According to r2SCAN, WTi$_{4}$N$_{4}$(310) surface in I4/m, tetragonal has a workfunction of 3.0 eV.